DFT results

Ga2AlN3 in I-4m2 was studied in LAK, where its unit cell volume (Z = 2) equals 136.0 Å³.